First-principles data

| crystal | space group | functional | share of the lattice thermal conductivity that is tunnelling between modes in HSE06 at 300 K [%] | ratio of the best direction's lattice thermal conductivity to the worst's at 300 K by the Boltzmann equation in HSE06 | lattice thermal conductivity in its worst direction at 300 K by the Boltzmann equation in HSE06 [W/(m K)] | mean width of the phonons, as a share of their frequency, in HSE06 at 300 K [%] | mean lattice thermal conductivity at 300 K by the Boltzmann equation in HSE06 [W/(m K)] |
|---|---|---|---|---|---|---|---|
| Mo2SiO8 | No. 13 | Boltzmann equation in the hybrid HSE06 | 6.34 | 1.53 | 7.11 | 1.5 | 8.38 |